a hydrogen-like model (on r2SCAN+rVV10's band mass) gives a vacant In site in InF (space group Pbcm) (remark: a hydrogen-like estimate) a defect's acceptor level by HSE06, above the valence-band top of 0.00 eV and a defect's deepest level by HSE06, from the nearer band edge of 0.00 eV.
the study of a defect in HSE06 (on r2SCAN's structures) gives Pr on K's site in KNaPrNbO5 (space group P4/nmm) (remark: 4f levels left out) a defect's acceptor level by HSE06, above the valence-band top of 4.72 eV.
the study of a defect in HSE06 (with r2SCAN+rVV10's lattice and size correction) predicts that N on Se's site in Ag2MgGeSe4 (space group I-4) has a defect's acceptor level by HSE06, above the valence-band top of 0.35 eV and a defect's deepest level by HSE06, from the nearer band edge of 0.35 eV.